Simulation summary

crystal; space group; method; remark; result
defect-spinel Al2S3; -; r²SCAN; -; energy offset between the first and second valence bands 0.00 eV
CdSiH6; R-3, No. 148; PET-MAD-S 1.6 (machine-learned potential); without LO-TO splitting; highest Γ-point phonon frequency 2076 cm^-1